Computed values

Within r²SCAN, VFe3Si4 (No. 146) is found to have a maximum ρλ over the transport axes of 59.4 ×10⁻¹⁶ Ω m². Within r²SCAN, Ni2Ge (dinickel germanide) (No. 129) is found to have a maximum ρλ over the transport axes of 34.7 ×10⁻¹⁶ Ω m². La6Bi2SbSe3 (No. 12) was studied in r²SCAN+rVV10, where its maximum ρλ over the transport axes equals 27.9 ×10⁻¹⁶ Ω m². MgPt2Zn (P4/mmm) was studied in r²SCAN, where its maximum ρλ over the transport axes equals 15.3 ×10⁻¹⁶ Ω m². Sc5Ga2Bi (No. 140) was studied in r²SCAN, where its maximum ρλ over the transport axes equals 28.4 ×10⁻¹⁶ Ω m² and its spin polarization of the current equals 41 %. Within r²SCAN, NiIr3Sb8 (P2/m) is found to have a maximum ρλ over the transport axes of 48.2 ×10⁻¹⁶ Ω m². Within r²SCAN, SrAg3Si (P4/nmm) is found to have a maximum ρλ over the transport axes of 19.0 ×10⁻¹⁶ Ω m². Within r²SCAN, Sr2ZrPt4Ga3 (No. 115) is found to have a maximum ρλ over the transport axes of 83.1 ×10⁻¹⁶ Ω m².